triclinic Ag2W2O7 in P-1 | r2SCAN+rVV10 | density ρ: 7.88 g/cc | decomposition energy ΔEd (compound minus competing phases): -3 meV atom⁻¹ | energy of cohesion: 5.66 eV per atom